At the r2SCAN with spin–orbit coupling level, conduction electrons in Zn3BeS4 in R3m, #160 shows a (S²σ/τ)_max at room temperature of 7.2 ×10¹⁰ W/(m K² s), a (S²σ/τ)_max at T = 600 K of 24 ×10¹⁰ W/(m K² s) and a (S²σ/τ)_max at T = 900 K of 44 ×10¹⁰ W/(m K² s).

At the HSE06 with spin–orbit coupling level, hole carriers in Sr(OH)I in Pnma, #62 shows a (S²σ/τ)_max at room temperature of 21 ×10¹⁰ W/(m K² s), a (S²σ/τ)_max at T = 600 K of 32 ×10¹⁰ W/(m K² s) and a (S²σ/τ)_max at T = 900 K of 42 ×10¹⁰ W/(m K² s).

According to HSE06 with spin–orbit coupling, conduction electrons in YAl7N8 in Cm, #8 has a (S²σ/τ)_max at room temperature of 2.2 ×10¹⁰ W/(m K² s), a (S²σ/τ)_max at T = 600 K of 6.2 ×10¹⁰ W/(m K² s) and a (S²σ/τ)_max at T = 900 K of 11 ×10¹⁰ W/(m K² s).

According to HSE06 with spin–orbit coupling, hole carriers in InAlP2 in I-42d, #122 has a peak relaxation-time-normalized power factor at room temperature with S at least 100 μV K⁻¹ in absolute value of 17 ×10¹⁰ W/(m K² s).